Simulation summary

Within r2SCAN+U, Co3Al2Si3O12 (Ia-3d) is found to have a unit cell volume of 1504 Å³ and a number of formula units Z of 8.
Y2Co3RuGe4 (P-4m2) was studied in PET-OMat-S (machine-learned potential), where its unit cell volume equals 164.8 Å³ and its number of atoms in the cell equals 10.